With r²SCAN, we obtain for hexagonal InAg2Sr3Ba3 [P-62m, hexagonal] a Ba 5d partial density of states at the Fermi level per eV per Ba atom of 1.05, a Sr 4d partial density of states at the Fermi level per eV per Sr atom of 0.84, an Ag 4d partial density of states at the Fermi level per eV per Ag atom of 0.026, an In 5s partial density of states at the Fermi level per eV per In atom of 0.012 and an In 5p partial density of states at the Fermi level per eV per In atom of 0.74.

Calculations on orthorhombic Ga5Pt3Ca2 [Ibam, orthorhombic] with r²SCAN yield a Ca 3d partial density of states at the Fermi level per eV per Ca atom of 0.28, a Pt 5d partial density of states at the Fermi level per eV per Pt atom of 0.19, a Ga 4s partial density of states at the Fermi level per eV per Ga atom of 0.046 and a Ga 4p partial density of states at the Fermi level per eV per Ga atom of 0.30.

Calculations on tetragonal Fe4MnSiB2 [I4/mcm, tetragonal] with r²SCAN yield a Mn 3d partial density of states at the Fermi level per eV per Mn atom of 0.45, a Fe 3d partial density of states at the Fermi level per eV per Fe atom of 0.68, a Si 3p partial density of states at the Fermi level per eV per Si atom of 0.18 and a B 2p partial density of states at the Fermi level per eV per B atom of 0.17.

Calculations on monoclinic GaLaGe [Cc, monoclinic] with r²SCAN yield a La 5d partial density of states at the Fermi level per eV per La atom of 0.26, a La 4f partial density of states at the Fermi level per eV per La atom of 0.052, a Ga 4s partial density of states at the Fermi level per eV per Ga atom of 0.046, a Ga 4p partial density of states at the Fermi level per eV per Ga atom of 0.091, a Ge 4s partial density of states at the Fermi level per eV per Ge atom of 0.036 and a Ge 4p partial density of states at the Fermi level per eV per Ge atom of 0.079.

Calculations on Ag3SiSe4 [Pmn21] with r²SCAN+rVV10 yield an Ag 4d partial density of states at the Fermi level per eV per Ag atom of 0.33, a Si 3p partial density of states at the Fermi level per eV per Si atom of 0.037 and a Se 4p partial density of states at the Fermi level per eV per Se atom of 0.84.

Calculations on tetragonal PdNi9Sb2 [P4/mmm, tetragonal] with r²SCAN yield a Ni 3d partial density of states at the Fermi level per eV per Ni atom of 0.84, a Pd 4d partial density of states at the Fermi level per eV per Pd atom of 0.82, a Sb 5s partial density of states at the Fermi level per eV per Sb atom of 0.058 and a Sb 5p partial density of states at the Fermi level per eV per Sb atom of 0.17.

With r²SCAN, we obtain for cubic ZnFe7 [Fm-3m, cubic] a Fe 3d partial density of states at the Fermi level per eV per Fe atom of 0.49 and a Zn 3d partial density of states at the Fermi level per eV per Zn atom of 0.009.

Calculations on tetragonal Ag2Cs2Br5 [P4/mmm, tetragonal] with r²SCAN+rVV10 yield an Ag 4d partial density of states at the Fermi level per eV per Ag atom of 0.30 and a Br 4p partial density of states at the Fermi level per eV per Br atom of 0.27.

Calculations on orthorhombic Al3Y4Si [Imm2, orthorhombic] with r²SCAN yield an Y 4d partial density of states at the Fermi level per eV per Y atom of 0.72, an Al 3p partial density of states at the Fermi level per eV per Al atom of 0.24 and a Si 3p partial density of states at the Fermi level per eV per Si atom of 0.11.

With r²SCAN, we obtain for orthorhombic AlZn2La [Cmcm, orthorhombic] a La 5d partial density of states at the Fermi level per eV per La atom of 0.59, a La 4f partial density of states at the Fermi level per eV per La atom of 0.054, a Zn 3d partial density of states at the Fermi level per eV per Zn atom of 0.006 and an Al 3p partial density of states at the Fermi level per eV per Al atom of 0.18.

With r²SCAN, we obtain for Hf2Zn3Ga3 [Pmmm] a Hf 5d partial density of states at the Fermi level per eV per Hf atom of 0.57, a Zn 3d partial density of states at the Fermi level per eV per Zn atom of 0.011, a Ga 4s partial density of states at the Fermi level per eV per Ga atom of 0.012 and a Ga 4p partial density of states at the Fermi level per eV per Ga atom of 0.14.

Calculations on cubic InN [F-43m, cubic] with r²SCAN yield an In 5s partial density of states at the Fermi level per eV per In atom of 0.00, an In 5p partial density of states at the Fermi level per eV per In atom of 0.00 and a N 2p partial density of states at the Fermi level per eV per N atom of 0.004.

With r²SCAN, we obtain for Ti3PdO [I4/mcm] a Ti 3d partial density of states at the Fermi level per eV per Ti atom of 0.93, a Pd 4d partial density of states at the Fermi level per eV per Pd atom of 0.28 and an O 2p partial density of states at the Fermi level per eV per O atom of 0.033.

Calculations on monoclinic Mn2Ca2O5 [Cm, monoclinic] with r²SCAN+U yield a Ca 3d partial density of states at the Fermi level per eV per Ca atom of 0.003, a Mn 3d partial density of states at the Fermi level per eV per Mn atom of 0.15 and an O 2p partial density of states at the Fermi level per eV per O atom of 0.046.

Calculations on Y3PdAl2 [P4/mmm] with r²SCAN yield an Y 4d partial density of states at the Fermi level per eV per Y atom of 0.41, a Pd 4d partial density of states at the Fermi level per eV per Pd atom of 0.16 and an Al 3p partial density of states at the Fermi level per eV per Al atom of 0.24.

With r²SCAN, we obtain for SrZnGa2Sn [Imm2] a Sr 4d partial density of states at the Fermi level per eV per Sr atom of 0.16, a Zn 3d partial density of states at the Fermi level per eV per Zn atom of 0.005, a Ga 4s partial density of states at the Fermi level per eV per Ga atom of 0.035, a Ga 4p partial density of states at the Fermi level per eV per Ga atom of 0.20, a Sn 5s partial density of states at the Fermi level per eV per Sn atom of 0.041 and a Sn 5p partial density of states at the Fermi level per eV per Sn atom of 0.16.

Calculations on V2CrPd8 [C2/m] with r²SCAN yield a V 3d partial density of states at the Fermi level per eV per V atom of 1.28, a Cr 3d partial density of states at the Fermi level per eV per Cr atom of 0.86 and a Pd 4d partial density of states at the Fermi level per eV per Pd atom of 0.36.

With r²SCAN, we obtain for rhombohedral SnPt3Ca2 [R-3m, rhombohedral] a Ca 3d partial density of states at the Fermi level per eV per Ca atom of 0.33, a Pt 5d partial density of states at the Fermi level per eV per Pt atom of 0.27, a Sn 5s partial density of states at the Fermi level per eV per Sn atom of 0.076 and a Sn 5p partial density of states at the Fermi level per eV per Sn atom of 0.41.

Calculations on monoclinic PtCoO4 [P2_1/c, monoclinic] with r²SCAN+U yield a Co 3d partial density of states at the Fermi level per eV per Co atom of 0.30, a Pt 5d partial density of states at the Fermi level per eV per Pt atom of 0.45 and an O 2p partial density of states at the Fermi level per eV per O atom of 0.34.

With r²SCAN, we obtain for hexagonal Ga3CuLa2 [P-6m2, hexagonal] a La 5d partial density of states at the Fermi level per eV per La atom of 1.11, a La 4f partial density of states at the Fermi level per eV per La atom of 0.11, a Cu 3d partial density of states at the Fermi level per eV per Cu atom of 0.18, a Ga 4s partial density of states at the Fermi level per eV per Ga atom of 0.015 and a Ga 4p partial density of states at the Fermi level per eV per Ga atom of 0.51.

Calculations on tetragonal AlPd2La5 [I4/mcm, tetragonal] with r²SCAN yield a La 5d partial density of states at the Fermi level per eV per La atom of 0.68, a La 4f partial density of states at the Fermi level per eV per La atom of 0.073, a Pd 4d partial density of states at the Fermi level per eV per Pd atom of 0.091 and an Al 3p partial density of states at the Fermi level per eV per Al atom of 0.41.

With r²SCAN, we obtain for monoclinic Ga3Ru4Zr2 [C2/m, monoclinic] a Zr 4d partial density of states at the Fermi level per eV per Zr atom of 0.21, a Ru 4d partial density of states at the Fermi level per eV per Ru atom of 0.58, a Ga 4s partial density of states at the Fermi level per eV per Ga atom of 0.051 and a Ga 4p partial density of states at the Fermi level per eV per Ga atom of 0.14.

Calculations on monoclinic MnAg3I2F6 [C2/m, monoclinic] with r²SCAN+U yield an Ag 4d partial density of states at the Fermi level per eV per Ag atom of 0.44, a Mn 3d partial density of states at the Fermi level per eV per Mn atom of 0.045, an I 5p partial density of states at the Fermi level per eV per I atom of 1.25 and a F 2p partial density of states at the Fermi level per eV per F atom of 0.057.

Calculations on monoclinic ZnNiSr [C2/m, monoclinic] with r²SCAN yield a Sr 4d partial density of states at the Fermi level per eV per Sr atom of 0.59, a Ni 3d partial density of states at the Fermi level per eV per Ni atom of 0.58 and a Zn 3d partial density of states at the Fermi level per eV per Zn atom of 0.011.